| Compound | Symmetry | Functional | Result |
|---|---|---|---|
| Cu3AsO6 | P-1, no. 2 | r²SCAN | unit cell volume (20 atoms) 202.8 Å³ |
| TiSn2PtSe8 | P2/m, no. 10 | vdW-DF2 | unit cell volume (12 atoms) 329.9 Å³ |